Computed values

With r²SCAN, we obtain for Cu3Au-type Ni3Sn a unit-cell volume of 50.16 Å³, a number of formula units Z of 1 and a volume per atom of 12.54 Å³.

With LDA, we obtain for γ-MoC (space group P-6m2, hexagonal) a cell volume (2 atoms) of 20.13 Å³.

With r²SCAN, we obtain for HoScB4 (space group Pmmm, orthorhombic) a unit cell volume of 66.00 Å³ and a number of formula units Z of 1.

Calculations on TaBiO5 (space group C2/c, monoclinic) with vdW-DF yield a unit cell volume of 508.1 Å³ and a number of formula units Z of 4.

With r²SCAN, we obtain for NaPtCu (space group Imma, orthorhombic) a cell volume V of 194.9 Å³ and a number of formula units Z of 4.

Calculations on GaAlSb2 (space group P-4m2, tetragonal) with PBE yield a unit cell volume of 120.5 Å³ and a number of formula units Z of 1.

Calculations on TiVN2 (space group Pmm2, orthorhombic) with r²SCAN yield a volume of the unit cell (4 atoms) of 36.58 Å³ and a volume per atom of 9.144 Å³.

Calculations on Ta5VIrSb (space group Pmm2, orthorhombic) with r2SCAN+rVV10 yield a volume of the conventional unit cell of 136.3 Å³, a number of atoms in the cell of 8 and a volume per atom of 17.03 Å³.

With BEEF-vdW, we obtain for scheelite LiGdF4 a unit cell volume of 315.4 Å³, a number of formula units Z of 4 and a volume per atom of 13.14 Å³.

With PBEsol, we obtain for ZrTi3O8 (space group I-42m, tetragonal) a unit cell volume of 242.8 Å³ and a number of atoms in the cell of 24.

Calculations on Ag2ZnSiS2Se2 (space group P1) with r²SCAN yield a conventional cell volume (8 atoms) of 178.2 Å³ and a volume per atom of 22.28 Å³.

With r²SCAN, we obtain for ZnIn2SiO6 (space group R-3) a volume of the unit cell (hexagonal axes, 30 atoms) of 310.9 Å³.

Calculations on LiYPdSi (space group F-43m, cubic) with r²SCAN yield a volume of the unit cell (Z = 4) of 266.1 Å³.

With HSE03, we obtain for La4Al2O (space group I4/mmm, tetragonal) a unit cell volume (14 atoms) of 403.6 Å³ and a volume per atom of 28.83 Å³.

Calculations on C17Fe5NiO16 (space group P-1, triclinic) with PET-OMat-S+D3(BJ) (machine-learned potential) yield a volume of the unit cell (Z = 2) of 1160 Å³.

Calculations on AlNbN2 (space group P63/mmc) with r²SCAN yield a unit cell volume (Z = 2) of 75.60 Å³.